First-principles data

InI2Br [P1]
functional: r2SCAN+rVV10
energy above the convex hull: 8 meV atom⁻¹
cohesive energy of the solid: 2.50 eV per atom
calculated density: 5.07 g/cm³
heat of formation with spin-orbit effects included: -0.730 eV per atom

orthorhombic zinc germanium nitride (100) covered by rhombohedral RbSmSe₂(101̄1)
functional: r2SCAN+rVV10 with HSE06 band edges
remark: 4f levels left out
VBO (RbSmSe₂ relative to ZnGeN₂): 1.15 eV
CBO (RbSmSe₂ relative to ZnGeN₂): 0.393 eV

SrRh3Sn2 [P6/mmm]
functional: r2SCAN meta-GGA
CIELAB lightness: 81
a* value: 0.00
b* coordinate in CIELAB colour space: 14
chroma C*: 14

Na₂HgAuBr₆ [P1]
functional: r2SCAN+rVV10
effective mass of electrons at an angle of 11° to [011]: 3.0 m_0
effective mass of electrons at an angle of 8° to [011̄]: 10 m_0